First-principles data

YbCd₂Sb₂ [P-3m1] | r²SCAN+rVV10 | states at the Fermi level per eV per atom of its element (Yb 5d): 0.064 | states at the Fermi level per eV per atom of its element (Yb 4f): 0.51 | states at the Fermi level per eV per atom of its element (Cd 4d): 0.002 | states at the Fermi level per eV per atom of its element (Sb 5s): 0.003 | states at the Fermi level per eV per atom of its element (Sb 5p): 0.066
La6IrAg5 [Cmmm] | DFT-r2SCAN | states at the Fermi level per eV per atom of its element (La 5d): 1.11 | states at the Fermi level per eV per atom of its element (La 4f): 0.13 | states at the Fermi level per eV per atom of its element (Ir 5d): 0.29 | states at the Fermi level per eV per atom of its element (Ag 4d): 0.072
Ru2ZnGa2 [P4/mbm] | DFT-r2SCAN | states at the Fermi level per eV per atom of its element (Ru 4d): 0.24 | states at the Fermi level per eV per atom of its element (Zn 3d): 0.007 | states at the Fermi level per eV per atom of its element (Ga 4s): 0.002 | states at the Fermi level per eV per atom of its element (Ga 4p): 0.030
Ta3Te4 [C2/m] | DFT-r2SCAN | states at the Fermi level per eV per atom of its element (Ta 5d): 0.80 | states at the Fermi level per eV per atom of its element (Te 5s): 0.009 | states at the Fermi level per eV per atom of its element (Te 5p): 0.17
Y2Rh3Ge [R-3m] | DFT-r2SCAN | states at the Fermi level per eV per atom of its element (Y 4d): 0.45 | states at the Fermi level per eV per atom of its element (Rh 4d): 0.43 | states at the Fermi level per eV per atom of its element (Ge 4s): 0.032 | states at the Fermi level per eV per atom of its element (Ge 4p): 0.42
Y₄IrGa₃ [Pmm2] | DFT-r2SCAN | states at the Fermi level per eV per atom of its element (Y 4d): 0.90 | states at the Fermi level per eV per atom of its element (Ir 5d): 0.42 | states at the Fermi level per eV per atom of its element (Ga 4s): 0.018 | states at the Fermi level per eV per atom of its element (Ga 4p): 0.47
Sc₆GaTe₅ [C2/m] | r²SCAN+rVV10 | states at the Fermi level per eV per atom of its element (Sc 3d): 0.97 | states at the Fermi level per eV per atom of its element (Ga 4s): 0.004 | states at the Fermi level per eV per atom of its element (Ga 4p): 0.085 | states at the Fermi level per eV per atom of its element (Te 5s): 0.004 | states at the Fermi level per eV per atom of its element (Te 5p): 0.059
Ba₂AuP₂ [C2/m] | r²SCAN+rVV10 | states at the Fermi level per eV per atom of its element (Ba 5d): 0.049 | states at the Fermi level per eV per atom of its element (Au 5d): 0.008 | states at the Fermi level per eV per atom of its element (P 3p): 0.015
La8Zn2Al [C2/m] | DFT-r2SCAN | states at the Fermi level per eV per atom of its element (La 5d): 0.98 | states at the Fermi level per eV per atom of its element (La 4f): 0.11 | states at the Fermi level per eV per atom of its element (Zn 3d): 0.015 | states at the Fermi level per eV per atom of its element (Al 3p): 0.31
YCo2Ga [Pmma] | DFT-r2SCAN | states at the Fermi level per eV per atom of its element (Y 4d): 0.49 | states at the Fermi level per eV per atom of its element (Co 3d): 0.74 | states at the Fermi level per eV per atom of its element (Ga 4s): 0.040 | states at the Fermi level per eV per atom of its element (Ga 4p): 0.30
Mg₂Rh₅SnSi₂ [P4/mbm] | DFT-r2SCAN | states at the Fermi level per eV per atom of its element (Rh 4d): 0.27 | states at the Fermi level per eV per atom of its element (Sn 5s): 0.033 | states at the Fermi level per eV per atom of its element (Sn 5p): 0.25 | states at the Fermi level per eV per atom of its element (Si 3p): 0.13
TaCoSi [P21/m] | DFT-r2SCAN | states at the Fermi level per eV per atom of its element (Ta 5d): 0.43 | states at the Fermi level per eV per atom of its element (Co 3d): 0.45 | states at the Fermi level per eV per atom of its element (Si 3p): 0.054